DFT results

When Cs2(H3PO4)(SeO4) (space group P21/c) is calculated with r2SCAN, the C$_{11}$ is 27.0 GPa, the C$_{12}$ is 8.5 GPa, the C$_{13}$ is 20.2 GPa, the C$_{22}$ is 45.3 GPa, the C$_{23}$ is 13.7 GPa and the C$_{33}$ is 29.0 GPa.